Q: What does PET-OMat-S (machine-learned potential) give for hexagonal Al2NbCs3Ge3 (P-62m, no. 189)?
A: The unit cell volume (9 atoms) is 316.1 Å³ and the volume per atom is 35.12 Å³.

Task: estimate the DFT (LDA) result for cubic Al4Os3Co (Im-3m, no. 229).
Answer: conventional cell volume (Z = 2) 203.6 Å³

Task: estimate the DFT-r2SCAN result for monoclinic Sn3InRh2Ca2 (Cm, no. 8).
Answer: volume of the conventional unit cell (16 atoms) 355.4 Å³

Q: What does r²SCAN+rVV10 give for monoclinic InPb2Br5 (P21/c, no. 14)?
A: The conventional cell volume (32 atoms) is 991.7 Å³.